Simulation summary

Q: What does r²SCAN give for Ca2Co2CP2 (space group C2/m)?
A: The energy above the convex hull is 112 meV/atom, the cohesive energy of the solid is 4.68 eV atom⁻¹, the N(E_F) is 0.38 per eV per atom, the Sommerfeld parameter γ from the bare DOS at E_F is 6.23 mJ/(mol K²) and the density is 4.16 g cm⁻³.

Task: estimate the r²SCAN result for NiAg2Zn3 (space group Cmmm).
Answer: energy above the convex hull 59 meV/atom, cohesive energy of the solid 2.54 eV atom⁻¹, N(E_F) 0.34 per eV per atom, Sommerfeld parameter γ from the bare DOS at E_F 4.80 mJ/(mol K²) and density 9.16 g cm⁻³

Q: What does r²SCAN give for NaSc2S3 (space group P63/mmc)?
A: The energy above the convex hull is 15 meV/atom, the cohesive energy of the solid is 5.04 eV atom⁻¹, the N(E_F) is 0.28 per eV per atom, the Sommerfeld parameter γ from the bare DOS at E_F is 3.90 mJ/(mol K²) and the density is 2.99 g cm⁻³.

Task: estimate the r²SCAN result for FeCo8 (space group I4/mmm, No. 139).
Answer: energy above the convex hull 44 meV/atom, cohesive energy of the solid 4.73 eV atom⁻¹, N(E_F) 0.72 per eV per atom, Sommerfeld parameter γ from the bare DOS at E_F 15.21 mJ/(mol K²) and density 8.88 g cm⁻³

Q: What does r²SCAN+rVV10 give for Sr3BiN (space group Pm-3m, No. 221)?
A: The constant-volume heat capacity at 50 K is 56.0 J/(mol K), the constant-volume heat capacity at 100 K is 88.5 J/(mol K), the constant-volume heat capacity at 200 K is 111.0 J/(mol K), the constant-volume heat capacity at 298 K is 118.0 J/(mol K), the constant-volume heat capacity at 600 K is 123.0 J/(mol K) and the constant-volume heat capacity at 1000 K is 124.0 J/(mol K).

Q: What does PBEsol+DMFT at 600 K with a fixed double counting give for Sc3Co3GaGe2 (space group P-62m, No. 189) (double counting: fixed, bands: pbesol, kelvin: 600)?
A: The magnetic-ion contribution to the states at the poorer edge of the DMFT gap (0 if there is no gap or a wide band sets it) is 0.00 % and the electronic heat capacity coefficient by DMFT is 21.6 mJ/(mol K²).

Task: estimate the r²SCAN result for La3YO6 (space group Ia-3, No. 206).
Answer: phonon entropy at 50 K 17 J/(mol K), phonon entropy at 100 K 63 J/(mol K), phonon entropy at 200 K 162 J/(mol K), phonon entropy at 298 K 241 J/(mol K), phonon entropy at 600 K 401 J/(mol K) and phonon entropy at 1000 K 525 J/(mol K)

Task: estimate the r²SCAN result for CaGa2Ge (space group Pnma, No. 62).
Answer: energy above the convex hull 103 meV/atom, cohesive energy of the solid 3.30 eV atom⁻¹, N(E_F) 0.22 per eV per atom, Sommerfeld parameter γ from the bare DOS at E_F 2.08 mJ/(mol K²) and density 4.93 g cm⁻³

Q: What does r²SCAN give for NbWCr2 (space group Fm-3m, No. 225)?
A: The lowest zone-center optical phonon frequency (negative if imaginary) is 202.8 cm⁻¹, the linear CTE α_avg (300 K) is 5.540 ppm/°C, the heat-capacity-weighted average of the mode Grüneisen parameters at 300 K is 1.595, the isobaric heat capacity C_p at T = 300 K is 92.84 J/(mol K) and the S at 298.15 K is 106.16 J/(mol K).

Task: estimate the PBEsol+DMFT result for HfNbPtS6 (space group P3m1).
Answer: electronic specific heat coefficient C_el/T 7.407 mJ/(mol K²)

Q: What does r²SCAN+U+rVV10 give for CaPbMnCl6 (space group P-31c, No. 163)?
A: The phonon entropy at 50 K is 57.6 J/(mol K), the phonon entropy at 100 K is 142.2 J/(mol K), the phonon entropy at 200 K is 269.1 J/(mol K), the phonon entropy at 298 K is 352.8 J/(mol K), the phonon entropy at 600 K is 505.8 J/(mol K) and the phonon entropy at 1000 K is 619.2 J/(mol K).

Task: estimate the r²SCAN+rVV10 result for ordered MgTe0.5Se0.5 (space group R3m, No. 160).
Answer: phonon entropy at 50 K 10.8 J/(mol K), phonon entropy at 100 K 26.6 J/(mol K), phonon entropy at 200 K 52.4 J/(mol K), phonon entropy at 298 K 70.2 J/(mol K), phonon entropy at 600 K 103.6 J/(mol K) and phonon entropy at 1000 K 128.8 J/(mol K)

Q: What does r²SCAN give for MnCo3 (space group Immm)?
A: The energy above the convex hull is 0.0 meV/atom, the cohesive energy of the solid is 4.47 eV atom⁻¹, the N(E_F) is 0.51 per eV per atom, the Sommerfeld parameter γ from the bare DOS at E_F is 4.76 mJ/(mol K²) and the density is 8.33 g cm⁻³.

Q: What does PBEsol+DMFT give for Ti2NbMoC3 (space group Cm, No. 8)?
A: The electronic specific heat coefficient C_el/T is 7.518 mJ/(mol K²).

Task: estimate the r²SCAN result for Ba2ScZn3Sn4 (space group P-4m2, No. 115).
Answer: energy above the convex hull 37 meV/atom, cohesive energy of the solid 3.09 eV atom⁻¹, N(E_F) 0.31 per eV per atom, Sommerfeld parameter γ from the bare DOS at E_F 7.2 mJ/(mol K²), density 6.12 g cm⁻³ and ΔE_f with SOC -0.531 eV atom⁻¹

Q: What does PET-MAD, harmonic, on a structure that the potential relaxed and DFT didn't give for Bi3GaSe6 (space group P2_1/m, No. 11)?
A: The edge ratio ν_high/ν_low of the lowest-lying vibrational band gap predicted by an ML potential (1 for a gapless spectrum) is 1.08, the MLIP zero-point energy E_ZPE is 21.3 meV/atom and the vibrational entropy at 298 K from a machine-learning potential is 443 J/(mol K).

Task: estimate the PBEsol+DMFT result for Pd2TeSe6 (space group P-31m, No. 162).
Answer: electronic specific heat coefficient C_el/T 11.313 mJ/(mol K²)

Q: What does r²SCAN give for Ti2In (space group I4/mmm)?
A: The energy above the convex hull is 0.0 meV/atom, the cohesive energy of the solid is 4.15 eV atom⁻¹, the N(E_F) is 0.63 per eV per atom, the Sommerfeld parameter γ from the bare DOS at E_F is 4.47 mJ/(mol K²) and the density is 6.28 g cm⁻³.

Task: estimate the r²SCAN result for Ca8IrPd2 (space group Cm, No. 8).
Answer: energy above the convex hull 72 meV/atom, cohesive energy of the solid 3.26 eV atom⁻¹, N(E_F) 0.53 per eV per atom, Sommerfeld parameter γ from the bare DOS at E_F 13.6 mJ/(mol K²), density 3.60 g cm⁻³ and ΔE_f with SOC -0.344 eV atom⁻¹

Q: What does PBEsol+DMFT give for the (010) YRuSi surface (space group Pnma, No. 62) (4.3 Å film)?
A: The electronic specific heat coefficient C_el/T is 4.551 mJ/(mol K²).

Task: estimate the r²SCAN result for Y3GaO (space group Pm-3m, No. 221).
Answer: energy above the convex hull 89 meV/atom, cohesive energy of the solid 5.14 eV atom⁻¹, N(E_F) 0.54 per eV per atom, Sommerfeld parameter γ from the bare DOS at E_F 6.35 mJ/(mol K²) and density 5.68 g cm⁻³

Q: What does r²SCAN give for CaAg4In6 (space group I-42m)?
A: The energy above the convex hull is 98 meV/atom, the cohesive energy of the solid is 2.66 eV atom⁻¹, the N(E_F) is 0.35 per eV per atom, the Sommerfeld parameter γ from the bare DOS at E_F is 9.0 mJ/(mol K²) and the density is 7.26 g cm⁻³.

Task: estimate the r²SCAN result for YIn(PO4)2 (space group I-4m2).
Answer: constant-volume heat capacity at 50 K 25 J/(mol K), constant-volume heat capacity at 100 K 80 J/(mol K), constant-volume heat capacity at 200 K 155 J/(mol K), constant-volume heat capacity at 298 K 198 J/(mol K), constant-volume heat capacity at 600 K 260 J/(mol K) and constant-volume heat capacity at 1000 K 283 J/(mol K)

Q: What does PBEsol+DMFT give for WMo2Co2 (space group I4mm, No. 107)?
A: The electronic specific heat coefficient C_el/T is 20.725 mJ/(mol K²).